First-principles data

DFT-r2SCAN gives RbUO3Cl (P2_1/m) a bulk modulus of 26 GPa. DFT-r2SCAN gives AgIn3P2Se2 (P-4m2) an average volume per atom of 26.9 Å³ per atom. DFT-r2SCAN predicts that Ti4SiN2 (Cmcm) has a formation energy of -1.43 eV atom⁻¹. DFT-r2SCAN gives SrCd11 (I41/amd) a bulk modulus of 55 GPa.